Simulation summary

Within r²SCAN+rVV10, HfMoS (P4/nmm) is found to have a magnetic moment per formula unit of 0.00 μB.

Cs₃NaTe₄ (Immm, #71) was studied in r²SCAN+rVV10, where its magnetic moment per formula unit equals 0.00 μB.

Within DFT (r2SCAN), Cd₂FeV₂O₈ (Cmce, #64) (remark: another spin order may be lower) is found to have a magnetic moment per formula unit of 4.00 μB.

CuTaO₄ (Imma, #74) was studied in r²SCAN+U+rVV10, where its magnetic moment per formula unit equals 2.00 μB.

PbRuO₃ (Pm3̄m, #221) was studied in DFT (PBE) (remark: doubtful; another spin order may be lower), where its magnetic moment per formula unit equals 1.55 μB.

Within DFT (r2SCAN), CsIr₂B₂ (I4/mmm, #139) is found to have a magnetic moment per formula unit of 0.00 μB.

Within DFT (PBE), RuCo₃Si₄ (R3, #146) (remark: other calculations of this phase find no net moment) is found to have a magnetic moment per formula unit of 0.93 μB.

NiPt₄ (C2/m, #12) was studied in rVV10+SOC (remark: other calculations of this phase find no net moment), where its magnetic moment per formula unit equals 1.27 μB.

Within DFT (r2SCAN), TiV₃C₂N₂ (P6̄m2, #187) (remark: another spin order may be lower) is found to have a magnetic moment per formula unit of 2.94 μB.

Within DFT (r2SCAN), Gd2ZrN3 (P-3m1) (remark: the magnetic order is undecided) is found to have a magnetic moment per formula unit of 0.00 μB.

IClF2 (Pnma) was studied in r²SCAN+D4, where its magnetic moment per formula unit equals 0.00 μB.

Within r²SCAN+rVV10, CuAlP2S6 (P-31c) is found to have a magnetic moment per formula unit of 0.00 μB.

Ca₃Ti₅O₁₂ (R3̄c, #167) was studied in r²SCAN+U (remark: the magnetic order is undecided), where its magnetic moment per formula unit equals 0.00 μB.

Within r²SCAN+U+rVV10, FeF₄ (Fdd2, #43) is found to have a magnetic moment per formula unit of 0.00 μB.

Within DFT (r2SCAN), Ta₃B₄ (Immm, #71) is found to have a magnetic moment per formula unit of 0.00 μB.

Within DFT (r2SCAN), olivine-type LiCdPO₄ is found to have a magnetic moment per formula unit of 0.00 μB.